Calculated properties

SbTeSe (C2/m), electrons by HSE06 + spin-orbit coupling -> Seebeck coefficient at 900 K and a carrier concentration of 1e+18 cm⁻³ -55 uV/K, Seebeck coefficient at 900 K and a carrier concentration of 1e+19 cm⁻³ -109 uV/K, Seebeck coefficient at 900 K and a carrier concentration of 1e+20 cm⁻³ -189 uV/K, Seebeck coefficient at 900 K and a carrier concentration of 1e+21 cm⁻³ -89 uV/K
scheelite-type CaZnF₄, n-type carriers by r2SCAN + spin-orbit coupling -> Seebeck coefficient at 900 K and a carrier concentration of 1e+18 cm⁻³ -565 uV/K, Seebeck coefficient at 900 K and a carrier concentration of 1e+19 cm⁻³ -368 uV/K, Seebeck coefficient at 900 K and a carrier concentration of 1e+20 cm⁻³ -181 uV/K
B2 TiFe, p-type conduction by r2SCAN + spin-orbit coupling (remark: The undoped crystal's own electrons and holes change the coefficient by 10 μV/K or more up to 10²¹ per cm³ at 300 K, up to 10²¹ at 600 K and up to 10²¹ at 900 K, and the second set's often at heavier doping and lower temperature too. Those values hang on the overlap, and on giving electrons and holes the same relaxation time. HSE06 gives these bands no gap) -> Seebeck coefficient at 900 K and a carrier concentration of 1e+18 cm⁻³ 12 uV/K, Seebeck coefficient at 900 K and a carrier concentration of 1e+19 cm⁻³ 12 uV/K, Seebeck coefficient at 900 K and a carrier concentration of 1e+20 cm⁻³ 12 uV/K, Seebeck coefficient at 900 K and a carrier concentration of 1e+21 cm⁻³ 14 uV/K
HgGa₄Sb₄Te (#160), p-type conduction by r2SCAN + spin-orbit coupling (remark: The undoped crystal's own electrons and holes change the coefficient by 10 μV/K or more up to 10¹⁸ per cm³ at 300 K, up to 10¹⁹ at 600 K and up to 10¹⁹ at 900 K, and the second set's often at heavier doping and lower temperature too. Those values, of which some even have their sign reversed, hang on the gap, and on giving electrons and holes the same relaxation time. r2SCAN can close a real gap. HSE06 gives these bands a gap of 0.34 eV) -> Seebeck coefficient at 900 K and a carrier concentration of 1e+18 cm⁻³ -149 uV/K, Seebeck coefficient at 900 K and a carrier concentration of 1e+20 cm⁻³ 153 uV/K
Ru₂As₃P (#6), p-type conduction by HSE06 + spin-orbit coupling -> Seebeck coefficient at 900 K and a carrier concentration of 1e+18 cm⁻³ 504 uV/K, Seebeck coefficient at 900 K and a carrier concentration of 1e+19 cm⁻³ 451 uV/K, Seebeck coefficient at 900 K and a carrier concentration of 1e+20 cm⁻³ 274 uV/K, Seebeck coefficient at 900 K and a carrier concentration of 1e+21 cm⁻³ 151 uV/K
Na₅P₃O₁₀ (#15), p-type conduction by r2SCAN + spin-orbit coupling (remark: The holes are so heavy that they may hop rather than move in bands, which the calculation assumes) -> Seebeck coefficient at 900 K and a carrier concentration of 1e+18 cm⁻³ 850 uV/K, Seebeck coefficient at 900 K and a carrier concentration of 1e+19 cm⁻³ 651 uV/K, Seebeck coefficient at 900 K and a carrier concentration of 1e+20 cm⁻³ 453 uV/K, Seebeck coefficient at 900 K and a carrier concentration of 1e+21 cm⁻³ 251 uV/K
Bi₂GeO₅ (#36), n-type carriers by r2SCAN + spin-orbit coupling -> Seebeck coefficient at 900 K and a carrier concentration of 1e+18 cm⁻³ -591 uV/K, Seebeck coefficient at 900 K and a carrier concentration of 1e+19 cm⁻³ -394 uV/K, Seebeck coefficient at 900 K and a carrier concentration of 1e+20 cm⁻³ -204 uV/K, Seebeck coefficient at 900 K and a carrier concentration of 1e+21 cm⁻³ -46 uV/K
AlTaS₄ (#10), n-type carriers by HSE06 + spin-orbit coupling -> Seebeck coefficient at 900 K and a carrier concentration of 1e+18 cm⁻³ -210 uV/K, Seebeck coefficient at 900 K and a carrier concentration of 1e+19 cm⁻³ -359 uV/K, Seebeck coefficient at 900 K and a carrier concentration of 1e+20 cm⁻³ -230 uV/K, Seebeck coefficient at 900 K and a carrier concentration of 1e+21 cm⁻³ -73 uV/K
Mg₂InSbO₆ (#146), p-type conduction by HSE06 + spin-orbit coupling -> Seebeck coefficient at 900 K and a carrier concentration of 1e+18 cm⁻³ 882 uV/K, Seebeck coefficient at 900 K and a carrier concentration of 1e+19 cm⁻³ 683 uV/K, Seebeck coefficient at 900 K and a carrier concentration of 1e+20 cm⁻³ 485 uV/K, Seebeck coefficient at 900 K and a carrier concentration of 1e+21 cm⁻³ 286 uV/K
α-SnTe, p-type conduction by HSE06 + spin-orbit coupling -> Seebeck coefficient at 900 K and a carrier concentration of 1e+19 cm⁻³ 191 uV/K, Seebeck coefficient at 900 K and a carrier concentration of 1e+20 cm⁻³ 205 uV/K, Seebeck coefficient at 900 K and a carrier concentration of 1e+21 cm⁻³ 96 uV/K
AuSb₂S₂ (#11), p-type conduction by HSE06 + spin-orbit coupling -> Seebeck coefficient at 900 K and a carrier concentration of 1e+18 cm⁻³ 5 uV/K, Seebeck coefficient at 900 K and a carrier concentration of 1e+19 cm⁻³ 5 uV/K, Seebeck coefficient at 900 K and a carrier concentration of 1e+20 cm⁻³ 5 uV/K, Seebeck coefficient at 900 K and a carrier concentration of 1e+21 cm⁻³ 8 uV/K
CaBe₂As₂ (#164), p-type conduction by r2SCAN + spin-orbit coupling (remark: The undoped crystal's own electrons and holes change the coefficient by 10 μV/K or more up to 10¹⁸ per cm³ at 900 K, and the second set's often at heavier doping and lower temperature too. Those values hang on the gap, and on giving electrons and holes the same relaxation time. r2SCAN usually makes a gap too narrow. HSE06 gives these bands a gap of 1.14 eV) -> Seebeck coefficient at 900 K and a carrier concentration of 1e+18 cm⁻³ 372 uV/K, Seebeck coefficient at 900 K and a carrier concentration of 1e+19 cm⁻³ 346 uV/K, Seebeck coefficient at 900 K and a carrier concentration of 1e+20 cm⁻³ 181 uV/K
Li2SeO4·H2O (P21), holes by HSE06 + spin-orbit coupling (remark: The holes are so heavy that they may hop rather than move in bands, which the calculation assumes) -> Seebeck coefficient at 900 K and a carrier concentration of 1e+18 cm⁻³ 910 uV/K, Seebeck coefficient at 900 K and a carrier concentration of 1e+19 cm⁻³ 712 uV/K, Seebeck coefficient at 900 K and a carrier concentration of 1e+20 cm⁻³ 514 uV/K, Seebeck coefficient at 900 K and a carrier concentration of 1e+21 cm⁻³ 316 uV/K
CdIn₂Se₄ (#121), p-type conduction by r2SCAN + spin-orbit coupling -> Seebeck coefficient at 900 K and a carrier concentration of 1e+18 cm⁻³ 694 uV/K, Seebeck coefficient at 900 K and a carrier concentration of 1e+19 cm⁻³ 502 uV/K, Seebeck coefficient at 900 K and a carrier concentration of 1e+20 cm⁻³ 311 uV/K, Seebeck coefficient at 900 K and a carrier concentration of 1e+21 cm⁻³ 149 uV/K
Mg₂Al₂Se₅ (#164), n-type carriers by HSE06 + spin-orbit coupling -> Seebeck coefficient at 900 K and a carrier concentration of 1e+18 cm⁻³ -564 uV/K, Seebeck coefficient at 900 K and a carrier concentration of 1e+19 cm⁻³ -376 uV/K, Seebeck coefficient at 900 K and a carrier concentration of 1e+20 cm⁻³ -235 uV/K, Seebeck coefficient at 900 K and a carrier concentration of 1e+21 cm⁻³ -115 uV/K
PtGe2Te2Se2 (C2/m), holes by r2SCAN + spin-orbit coupling (remark: The undoped crystal's own electrons and holes change the coefficient by 10 μV/K or more up to 10¹⁸ per cm³ at 300 K, up to 10¹⁹ at 600 K and up to 10²⁰ at 900 K, and the second set's often at heavier doping and lower temperature too. Those values, of which some even have their sign reversed, hang on the gap, and on giving electrons and holes the same relaxation time. r2SCAN usually makes a gap too narrow. HSE06 gives these bands a gap of 0.40 eV) -> Seebeck coefficient at 900 K and a carrier concentration of 1e+18 cm⁻³ -21 uV/K, Seebeck coefficient at 900 K and a carrier concentration of 1e+19 cm⁻³ 13 uV/K, Seebeck coefficient at 900 K and a carrier concentration of 1e+20 cm⁻³ 186 uV/K, Seebeck coefficient at 900 K and a carrier concentration of 1e+21 cm⁻³ 97 uV/K
TbCu4In (F-43m), holes by r2SCAN + spin-orbit coupling (remark: The undoped crystal's own electrons and holes change the coefficient by 10 μV/K or more up to 10²⁰ per cm³ at 300 K, up to 10²¹ at 600 K and up to 10²¹ at 900 K, and the second set's often at heavier doping and lower temperature too. Those values hang on the overlap, and on giving electrons and holes the same relaxation time. r2SCAN can close a real gap. In the DFT code and without spin-orbit coupling, HSE06 gives these bands no gap) -> Seebeck coefficient at 900 K and a carrier concentration of 1e+18 cm⁻³ 4 uV/K, Seebeck coefficient at 900 K and a carrier concentration of 1e+19 cm⁻³ 7 uV/K, Seebeck coefficient at 900 K and a carrier concentration of 1e+20 cm⁻³ 35 uV/K, Seebeck coefficient at 900 K and a carrier concentration of 1e+21 cm⁻³ 134 uV/K
BiMgO₃ (#62), n-type carriers by r2SCAN + spin-orbit coupling (remark: The undoped crystal's own electrons and holes change the coefficient by 10 μV/K or more up to 10²¹ per cm³ at 300 K, up to 10²¹ at 600 K and up to 10²¹ at 900 K, and the second set's often at heavier doping and lower temperature too. Those values, of which some even have their sign reversed, hang on the overlap, and on giving electrons and holes the same relaxation time. r2SCAN can close a real gap. HSE06 gives these bands no gap) -> Seebeck coefficient at 900 K and a carrier concentration of 1e+18 cm⁻³ 1 uV/K, Seebeck coefficient at 900 K and a carrier concentration of 1e+19 cm⁻³ 1 uV/K, Seebeck coefficient at 900 K and a carrier concentration of 1e+20 cm⁻³ 1 uV/K, Seebeck coefficient at 900 K and a carrier concentration of 1e+21 cm⁻³ -6 uV/K
LaGaTeO6 (P-31c), electrons by r2SCAN + spin-orbit coupling -> Seebeck coefficient at 900 K and a carrier concentration of 1e+18 cm⁻³ -577 uV/K, Seebeck coefficient at 900 K and a carrier concentration of 1e+19 cm⁻³ -380 uV/K, Seebeck coefficient at 900 K and a carrier concentration of 1e+20 cm⁻³ -194 uV/K, Seebeck coefficient at 900 K and a carrier concentration of 1e+21 cm⁻³ -62 uV/K
Sr₄Hf₃O₁₀ (#139), p-type conduction by HSE06 + spin-orbit coupling -> Seebeck coefficient at 900 K and a carrier concentration of 1e+18 cm⁻³ 827 uV/K, Seebeck coefficient at 900 K and a carrier concentration of 1e+19 cm⁻³ 629 uV/K, Seebeck coefficient at 900 K and a carrier concentration of 1e+20 cm⁻³ 431 uV/K, Seebeck coefficient at 900 K and a carrier concentration of 1e+21 cm⁻³ 241 uV/K
As₂Te₂S (#166), n-type carriers by r2SCAN + spin-orbit coupling (remark: The undoped crystal's own electrons and holes change the coefficient by 10 μV/K or more up to 10¹⁸ per cm³ at 600 K and up to 10¹⁹ at 900 K, and the second set's often at heavier doping and lower temperature too. Those values hang on the gap, and on giving electrons and holes the same relaxation time. r2SCAN usually makes a gap too narrow. HSE06 gives these bands a gap of 0.81 eV) -> Seebeck coefficient at 900 K and a carrier concentration of 1e+18 cm⁻³ -161 uV/K, Seebeck coefficient at 900 K and a carrier concentration of 1e+19 cm⁻³ -352 uV/K, Seebeck coefficient at 900 K and a carrier concentration of 1e+20 cm⁻³ -232 uV/K, Seebeck coefficient at 900 K and a carrier concentration of 1e+21 cm⁻³ -129 uV/K
Be₄Te₃Se (#115), n-type carriers by HSE06 + spin-orbit coupling -> Seebeck coefficient at 900 K and a carrier concentration of 1e+18 cm⁻³ -602 uV/K, Seebeck coefficient at 900 K and a carrier concentration of 1e+19 cm⁻³ -406 uV/K, Seebeck coefficient at 900 K and a carrier concentration of 1e+20 cm⁻³ -223 uV/K, Seebeck coefficient at 900 K and a carrier concentration of 1e+21 cm⁻³ -87 uV/K
delafossite CuAlO2 (R-3m), holes by r2SCAN + spin-orbit coupling -> Seebeck coefficient at 900 K and a carrier concentration of 1e+18 cm⁻³ 896 uV/K, Seebeck coefficient at 900 K and a carrier concentration of 1e+19 cm⁻³ 698 uV/K, Seebeck coefficient at 900 K and a carrier concentration of 1e+20 cm⁻³ 499 uV/K, Seebeck coefficient at 900 K and a carrier concentration of 1e+21 cm⁻³ 299 uV/K
SnGe₂F₈ (#12), n-type carriers by HSE06 + spin-orbit coupling -> Seebeck coefficient at 900 K and a carrier concentration of 1e+18 cm⁻³ -739 uV/K, Seebeck coefficient at 900 K and a carrier concentration of 1e+19 cm⁻³ -540 uV/K, Seebeck coefficient at 900 K and a carrier concentration of 1e+20 cm⁻³ -342 uV/K, Seebeck coefficient at 900 K and a carrier concentration of 1e+21 cm⁻³ -147 uV/K